Compound & Symmetry & Method & Result \\
\hline
tetragonal barium calcium tungstate & I4/m & PBEsol & volume of the unit cell (20 atoms) 292.1 Å³; volume per atom 14.60 Å³ \\
monoclinic FePd8Cu2 & C2/m & PBEsol & conventional cell volume (Z = 2) 304.4 Å³ \\
W3MoS2Se6 & Pm & PBE+D3(BJ) & cell volume (12 atoms) 231.1 Å³ \\
orthorhombic K2P4O11 & Pba2 & r2SCAN & unit cell volume 524.6 Å³; number of formula units Z 2 \\
monoclinic Li4NiSn4O12 & Pc & r2SCAN & unit cell volume (Z = 2) 456.5 Å³; volume per atom 10.87 Å³ \\
trigonal Cs3Na3As2 & P3m1 & SG4 & cell volume 305.9 Å³; number of atoms in the cell 8; volume per atom 38.24 Å³ \\
TaMoO4 & I41md & r2SCAN & unit-cell volume 273.7 Å³; number of atoms in the cell 24 \\
cubic CrMnAs & F-43m & r2SCAN & cell volume 212.5 Å³; number of formula units Z 4 \\